crystal & symmetry & theory & remark & result \\
\hline
La$_{3}$Co$_{2}$Cu & #14 & DFT-r2SCAN & - & intraband plasma frequency 1.46 eV; root mean square (RMS) electron velocity on the Fermi surface 1.77 ×10⁵ m/s; electrical resistivity times electron MFP 44.4 ×10⁻¹⁶ Ω m²; lowest free-carrier plasma energy 1.27 eV; maximum plasma frequency 1.59 eV; resistivity–mean free path product along the best axis 39.8 ×10⁻¹⁶ Ω m² \\
As$_{29}$Ge$_{21}$Se$_{50}$ glass & - & r2SCAN+rVV10 & a learned potential made the glass & dens. 4.394 g/cc; elastic modulus 18.654 GPa; mean coordination number (MCN) 2.707; bond length (mean) 2.424 Å; energy of formation from the elements -0.093 eV atom⁻¹ \\
TlYTe$_{2}$ & #166 & r2SCAN+rVV10 & - & first-neighbor distance r(Y–Te) 3.09 Å; first-neighbor distance r(Tl–Te) 3.43 Å \\
Ag$_{2}$SnSe$_{2}$Te & #36 & MACE-MPA-0 (machine-learned potential) & - & mean atomic volume 30.5 Å^3/atom \\